{"formula": "Pt6TlSn", "sg": "P4/mmm, No. 123", "xc": "r2SCAN", "avg. Bader charge (Pt) [e]": -0.33, "avg. Bader charge (Tl) [e]": 0.69, "avg. Bader charge (Sn) [e]": 1.28}
{"formula": "Nb2MoAl7Co", "sg": "Cm", "xc": "r2SCAN", "formation energy per atom [eV/atom]": -0.3}
{"formula": "Y3Ni11Ge4", "sg": "P63/mmc, No. 194", "xc": "r2SCAN", "4p orbital population per Ge atom (occupied states)": 3.1, "centre of gravity of the occupied Ge 4p states with respect to the Fermi energy [eV]": -3.88}
{"formula": "CeIr3", "sg": "R-3m", "case": "+0.8% uniaxial strain along [11-20]", "experiment": "unstrained CeIr3 (R-3m): band gap 0 eV (a metal, no gap)", "xc": "PBEsol", "calculated band gap [eV]": 0.0}
{"formula": "Ra2AgScO4", "sg": "P4/mmm", "xc": "HSE06", "calculated band gap [eV]": 3.3}
{"formula": "YCuW2O8", "sg": "P2/c, No. 13", "case": "at 300 K", "xc": "r2SCAN", "κ_lat [W/m·K]": 1.6, "isotopically pure κph [W/m·K]": 1.6, "lattice thermal conductivity at a crystallite size of 100 nm [W/m·K]": 1.4, "phonon thermal diffusivity [mm²/s]": 0.61, "heat capacity at constant volume (Cv) [MJ/(m³ K)]": 2.58, "heat-capacity-weighted anharmonic linewidth (% of frequency)": 4.6}
{"formula": "TlAgSnF6", "sg": "P312, No. 149", "xc": "r2SCAN", "calculated band gap [eV]": 3.2}
{"formula": "PaSc2Fe2", "sg": "Immm, No. 71", "xc": "r2SCAN", "volume-specific absorption cross-section σ_abs/V of a small sphere in H₂O (400–700 nm) [μm²/μm³]": 10, "volume-specific absorption cross-section σ_abs/V of a small sphere in H₂O (700–1350 nm) [μm²/μm³]": 3.2}
{"formula": "CaAuF4", "sg": "I4/mcm, No. 140", "xc": "r2SCAN", "magnetic moment per atom [μB/atom]": 0.0}
{"formula": "Ruddlesden-Popper Ca2MnO4", "sg": "I41/acd, No. 142", "case": "Ca hopping between interstitial positions, ion charge: 2, path: the easiest", "xc": "r2SCAN+U on a learned potential's paths", "activation energy for migration [eV]": 0.36}
{"formula": "Ta5C4N", "sg": "R-3m, No. 166", "xc": "LDA", "DOS near EF (about ±0.2 eV) [states/eV per atom]": 0.311}
{"formula": "NiGe", "sg": "C2/m, No. 12", "xc": "r2SCAN", "ρλ figure of merit along the worst transport axis [×10⁻¹⁶ Ω m²]": 25.4}
{"formula": "NaBaScBr6", "sg": "P-31c, No. 163", "xc": "r2SCAN+rVV10", "Vzz(Na) [×10²¹ V/m²]": 0.136, "Na-site field-gradient asymmetry parameter": 0.00, "Na NQCC (absolute value) [MHz]": 0.342, "highest zero-field quadrupole resonance frequency of the Na nuclei [MHz]": 0.171, "Vzz(Ba) [×10²¹ V/m²]": 0.155, "Ba-site field-gradient asymmetry parameter": 0.00}
{"formula": "BaAuCuZn", "sg": "R3m", "xc": "SevenNet-l3i5 (machine-learned potential)", "volume per atom [Å3/atom]": 25}
{"formula": "AlB12C2", "sg": "Cm, No. 8", "xc": "HSE06", "calculated band gap [eV]": 0.8}
{"formula": "Pt7Zn", "sg": "Fm-3m, No. 225", "xc": "r2SCAN", "formation energy per atom [eV/atom]": -0.2}
{"formula": "Co2C", "sg": "Pnnm, No. 58", "case": "point defect v_{Co}⁰, Co-rich", "xc": "r2SCAN", "unrelaxed E_form [eV]": 1.39, "variation of the total magnetic moment [μB]": 0.2}
{"formula": "amorphous Ga2O3", "case": "In on Ga's site", "xc": "HSE06", "remark": "this method missed its lab check; a learned potential made the glass", "std. dev. over sites, vertical level vs. VBM, -2 → -1 [eV]": 0.15}
{"formula": "ZnSnAsP", "sg": "I212121", "case": "temperature: 300, mass of: Zn, mass: 184.0", "xc": "Boltzmann equation in the hybrid HSE06, with Zn's mass set to 184", "relative coherence contribution to the lattice thermal conductivity at 300 K (BTE, HSE06, mass of one element modified) [%]": 0.00, "4ph share of the total scattering rate of heat-carrying phonons at 300 K (HSE06 phonon BTE, mass substitution on one element) [%]": 10.0, "MFP above which phonons carry half of the heat at 300 K (HSE06 Boltzmann transport, mass of one element altered) [nm]": 387.2, "κL along a at 300 K (HSE06 BTE, one element's mass changed) [W/m·K]": 13.38, "κph,b (300 K, HSE06 BTE, modified mass for one atomic species) [W/m·K]": 14.13, "c-axis lattice thermal conductivity κl at T = 300 K from Boltzmann transport with the HSE06 hybrid functional and a modified mass for one element [W/m·K]": 13.93}
{"formula": "InN", "sg": "F-43m, No. 216", "experiment": "density 6.97 g/cm³ (cubic, X-ray); InN (wurtzite, P63mc): cohesive energy 175 kcal/mol", "xc": "r2SCAN+rVV10", "volumetric mass density [g/cc]": 6.91, "formation energy with respect to competing phases [meV atom⁻¹]": 13, "E_coh [eV/atom]": 3.86}
{"formula": "Ag8Te2S", "sg": "C2/m", "xc": "r2SCAN", "N(EF) with SOC [per eV per atom]": 0.28}
{"formula": "Ta2IrB2", "sg": "Immm, No. 71", "xc": "r2SCAN", "Ta 5d PDOS at EF (states/eV/Ta atom)": 0.61, "Ir 5d PDOS at EF (states/eV/Ir atom)": 0.62, "B 2p PDOS at EF (states/eV/B atom)": 0.099}
{"formula": "TiMo2S8", "sg": "P-3m1, No. 164", "xc": "r2SCAN+D3(BJ)", "calculated Eg (direct) [eV]": 0.399}
{"formula": "TiIrSi", "sg": "Pnma, No. 62", "xc": "r2SCAN", "interband contribution to ε2 at 0.5 eV": 25, "interband contribution to ε2 at 0.75 eV": 14, "interband contribution to ε2 at 1 eV": 24, "interband contribution to ε2 at 1.25 eV": 27, "interband contribution to ε2 at 1.5 eV": 28, "interband contribution to ε2 at 2 eV": 23}